Task: estimate the r2SCAN+rVV10 result for RhPdTe₆ (space group No. 148).
Answer: average volume of palladium atoms by Bader partitioning 18.4 Å³, average volume of rhodium atoms by Bader partitioning 17.8 Å³ and average volume of tellurium atoms by Bader partitioning 27.5 Å³